Calculations on p-type conduction in CaPtGe₂ (Immm, no. 71) with r²SCAN + spin-orbit coupling (remark: The undoped crystal's own electrons and holes change the coefficient by 10 μV/K or more up to 10²¹ per cm³ at 300 K, up to 10²¹ at 600 K and up to 10²¹ at 900 K, and the second set's often at heavier doping and lower temperature too. Those values, of which some even have their sign reversed, hang on the overlap, and on giving electrons and holes the same relaxation time. HSE06 gives these bands no gap) yield a S at carrier concentration 1e+18 cm⁻³ and T = 300 K of -7 μV/K, a S at carrier concentration 1e+19 cm⁻³ and T = 300 K of -7 μV/K, a S at carrier concentration 1e+20 cm⁻³ and T = 300 K of -7 μV/K and a S at carrier concentration 1e+21 cm⁻³ and T = 300 K of -10 μV/K.

Calculations on electrons in KAuSe2 (P4/mbm) with HSE06 + spin-orbit coupling yield a S at carrier concentration 1e+18 cm⁻³ and T = 300 K of -644 μV/K, a S at carrier concentration 1e+19 cm⁻³ and T = 300 K of -446 μV/K, a S at carrier concentration 1e+20 cm⁻³ and T = 300 K of -255 μV/K and a S at carrier concentration 1e+21 cm⁻³ and T = 300 K of -102 μV/K.